r2SCAN+rVV10 predicts that Bi7O5F11 (C2, monoclinic) has a unit cell volume of 669.8 Å³ and a number of formula units Z of 2.
r2SCAN+rVV10 predicts that Ni2CuZn4 (I4/mmm, tetragonal) has a unit cell volume (Z = 2) of 181.4 Å³ and a volume per atom of 12.96 Å³.
GGA-PBEsol predicts that half-Heusler TiNiSi has a unit-cell volume (12 atoms) of 167.9 Å³ and a volume per atom of 13.99 Å³.
r2SCAN+rVV10 gives Ag7In (Fm-3m) a unit cell volume (Z = 4) of 558.1 Å³.
r2SCAN+rVV10 predicts that CeHgBr6 (P-31m, trigonal) has a unit cell volume (Z = 1) of 267.8 Å³.
r2SCAN+SOC gives NbVPd2 (P4/mmm, tetragonal) a unit cell volume of 60.01 Å³ and a number of formula units Z of 1.
GGA-PBEsol gives Ir3AlCu2 (P4mm) a volume of the unit cell of 78.70 Å³ and a number of formula units Z of 1.
GGA-PBEsol predicts that In2NAs (R3m, rhombohedral) has a cell volume V (hexagonal axes, Z = 3) of 254.9 Å³ and a volume per atom of 21.24 Å³.
rVV10 predicts that C8H6O2 (P21/c, monoclinic) has a unit cell volume (Z = 2) of 316.1 Å³.
HSE06+D3 predicts that Zr2PtS6 (P-3m1, trigonal) has a cell volume V (Z = 1) of 194.0 Å³ and a volume per atom of 21.56 Å³.
PET-OMAD-S (machine-learned potential) predicts that In3GaO6 (R3, rhombohedral) has a unit cell volume (hexagonal axes, 30 atoms) of 358.0 Å³.
r2SCAN meta-GGA predicts that Zr3Fe2Cu (P4/mmm, tetragonal) has a unit-cell volume of 97.42 Å³ and a number of atoms in the cell of 6.
r2SCAN+SOC predicts that Lu5ScAl2N (I4mm, tetragonal) has a volume of the unit cell of 388.6 Å³, a number of atoms in the cell of 18 and a volume per atom of 21.59 Å³.
r2SCAN+rVV10 predicts that SiSSe (P3m1) has a volume of the unit cell (Z = 1) of 59.88 Å³.
MACE-MPA-0 (machine-learned potential) predicts that CuGeSbSe (R3m) has a unit cell volume (hexagonal axes) of 303.4 Å³ and a number of atoms in the cell of 12.
r2SCAN meta-GGA predicts that Li2ZnSi4 (I-4, tetragonal) has a cell volume V (28 atoms) of 457.8 Å³ and a volume per atom of 16.35 Å³.
r2SCAN meta-GGA gives Lu2ZnO4 (Fd-3m, cubic) a unit cell volume of 751.0 Å³, a number of formula units Z of 8 and a volume per atom of 13.41 Å³.
GGA-PBEsol gives MoRh2Ga (I4/mmm, tetragonal) a cell volume of 111.9 Å³ and a number of atoms in the cell of 8.
GGA-PBEsol predicts that In5GaSb6 (P3m1, trigonal) has a cell volume V (Z = 1) of 403.7 Å³ and a volume per atom of 33.65 Å³.
r2SCAN+U predicts that Sr4Fe4O11 (Cmmm, orthorhombic) has a unit-cell volume (38 atoms) of 463.2 Å³.
r2SCAN meta-GGA gives SrRhSi3 (I4mm, tetragonal) a volume of the unit cell (Z = 2) of 180.9 Å³ and a volume per atom of 18.09 Å³.
GGA-PBEsol gives BAlNSb (Pmm2) a cell volume (4 atoms) of 57.95 Å³.
r2SCAN+SOC gives CdSiBi2 (I-42d, tetragonal) a unit cell volume of 543.4 Å³ and a number of atoms in the cell of 16.
r2SCAN meta-GGA gives SrLaAl2Si2 (P-3m1, trigonal) a volume of the unit cell (6 atoms) of 144.1 Å³.
MACE-MPA-0 (machine-learned potential) predicts that AlGa3N2AsP (Cm) has a unit-cell volume (16 atoms) of 256.8 Å³.
r2SCAN meta-GGA gives W3N5 (Pbca) a volume of the unit cell (Z = 8) of 718.1 Å³.
r2SCAN meta-GGA predicts that KNbSe3 (R3m) has a volume of the unit cell (hexagonal axes, Z = 3) of 415.4 Å³.
r2SCAN meta-GGA predicts that La4TcSi5O18 (P1, triclinic) has a volume of the conventional unit cell (28 atoms) of 396.5 Å³.
HSE06 hybrid DFT predicts that MgLa2HfO6 (R-3, rhombohedral) has a unit cell volume (hexagonal axes) of 391.5 Å³ and a number of formula units Z of 3.
LAK gives MgY2Rh (P4/mmm) a volume of the conventional unit cell of 98.93 Å³ and a number of atoms in the cell of 4.
r2SCAN meta-GGA gives RbLi2BiBr3Cl3 (P1, triclinic) a volume of the unit cell (Z = 1) of 323.3 Å³ and a volume per atom of 32.33 Å³.
GGA-PBE gives RuCoNi2 (F-43m) a volume of the unit cell (Z = 4) of 192.0 Å³.